Simulation summary

| compound | symmetry | theory | result |
|---|---|---|---|
| rhombohedral HISTi | R3m | HSE06+D3 | cell volume V (hexagonal axes, Z = 3) 204.9 Å³ |
| rhombohedral Al2N4ScY | R-3m | GGA-PBE | cell volume V (hexagonal axes) 258.5 Å³; number of atoms in the cell 24 |
| hexagonal AlSiTi6 | P-6m2 | r²SCAN | cell volume V (Z = 1) 127.9 Å³ |
| trigonal Al6Mg3Mo4S14Se6 | P3 | r2SCAN+rVV10 | cell volume V 694.0 Å³; number of formula units Z 1 |